Calculated properties

MACE-MPA-0+D3(BJ) (machine-learned potential) gives H₂S [P4₂nm, No. 102] a cell volume V (Z = 2) of 86.01 Å³ and a volume per atom of 14.34 Å³. LDA gives MgHfO₃ [Cmcm, No. 63] a cell volume V of 213.3 Å³ and a number of atoms in the cell of 20. r2SCAN predicts that Cs₂SnBr₄I₂ [I4/mmm, No. 139] has a cell volume V of 722.0 Å³, a number of formula units Z of 2 and a volume per atom of 40.11 Å³. optB88-vdW predicts that Ta3N5 [Cmcm] has a cell volume V of 409.6 Å³ and a number of atoms in the cell of 32. LDA predicts that moganite (SiO2) [C2/c] has a cell volume V (36 atoms) of 399.3 Å³. MACE-MPA-0 (machine-learned potential) predicts that Ag₅Al [C2/m, No. 12] has a cell volume V of 209.8 Å³ and a number of atoms in the cell of 12. PBE predicts that zinc-blende BAs has a cell volume V of 111.7 Å³, a number of atoms in the cell of 8 and a volume per atom of 13.96 Å³. SevenNet-l3i5 (machine-learned potential) predicts that Y₂Se₃ [R3̄, No. 148] has a cell volume V (hexagonal axes, Z = 6) of 909.0 Å³.